First-principles data

Q: What does r2SCAN give for the thorium rhodium antimonide Th3Rh3Sb4 in I-43d, #220?
A: The unit cell volume is 948.0 Å³, the number of formula units Z is 4 and the volume per atom is 23.70 Å³.

Task: estimate the PBEsol result for TiAl3-type TaPd3.
Answer: unit cell volume 119.4 Å³ and number of formula units Z 2

Q: What does PET-OMat-S (machine-learned potential) give for intermetallic TiCoAl2 in Fm-3m, #225?
A: The unit cell volume is 222.7 Å³ and the number of atoms in the cell is 16.

Task: estimate the PBEsol result for intermetallic Ni2CuAl4 in R-3m, #166.
Answer: unit cell volume (hexagonal axes) 308.6 Å³ and number of atoms in the cell 21

Q: What does SevenNet-0 (machine-learned potential) give for Al3 Ga1 P2 Sb2 in R3m, #160?
A: The unit cell volume (hexagonal axes) is 603.0 Å³ and the number of formula units Z is 3.

Task: estimate the PBEsol result for the lanthanum scandium indium oxide LaScIn2O6 in R32, #155.
Answer: unit cell volume (hexagonal axes, 30 atoms) 397.1 Å³ and volume per atom 13.24 Å³

Task: estimate the LDA result for Al2 Cr1 Ir2 Ni1 Ti2 in P-4m2, #115.
Answer: unit cell volume (Z = 1) 104.6 Å³ and volume per atom 13.07 Å³

Q: What does r2SCAN+U give for Ni3VO5 in P-1?
A: The unit cell volume (Z = 2) is 179.6 Å³ and the volume per atom is 9.980 Å³.

Q: What does r2SCAN give for intermetallic NpCdSn2 in P4/mmm, #123?
A: The unit cell volume is 100.2 Å³ and the number of formula units Z is 1.

Task: estimate the PBEsol result for Cr6GaPb in Pm-3.
Answer: unit cell volume (8 atoms) 103.4 Å³

Q: What does MACE-MPA-0 (machine-learned potential) give for Zn4STe3 in R3m?
A: The unit cell volume (hexagonal axes) is 659.4 Å³ and the number of formula units Z is 3.

Task: estimate the PBEsol result for Ge1 Mg1 Se3 in R-3, #148.
Answer: unit cell volume (hexagonal axes) 667.0 Å³ and number of formula units Z 6

Q: What does r2SCAN give for AgLi2IrH6 in P-3m1?
A: The unit cell volume is 106.4 Å³ and the number of formula units Z is 1.

Task: estimate the r2SCAN result for the iron copper germanide Fe2CuGe2 in Pmma, #51.
Answer: unit cell volume 135.1 Å³ and number of atoms in the cell 10

Q: What does r2SCAN+rVV10 give for Gd4 Se4 Te3 in C2/m, #12?
A: The unit cell volume (Z = 2) is 667.7 Å³.

Task: estimate the SCAN+rVV10 result for Po1 S2 in P-1, #2.
Answer: unit cell volume (3 atoms) 80.57 Å³ and volume per atom 26.86 Å³